Calculated properties

Formula	System	Method	Remark	Result
amorphous La2Si2O7	interstitial Al, mean over sites	HSE06 hybrid DFT	this method failed its lab check; a learned potential made the glass	effective correlation energy U (charge +2) -0.91 eV
amorphous Te–O (33.3 at.% Te and 66.7 at.% O)	hydrogen atom occupying an oxygen site, avg. over sites	HSE06 hybrid DFT	this method failed its lab check; a learned potential made the glass	effective correlation energy U (charge 0) -1.11 eV
amorphous Al–N–O (42.9 at.% Al, 14.3 at.% N and 42.9 at.% O)	missing aluminum atom, avg. over sites	HSE06 hybrid DFT	this method failed its lab check in oxides; a learned potential made the glass	effective correlation energy U (charge -2) 0.64 eV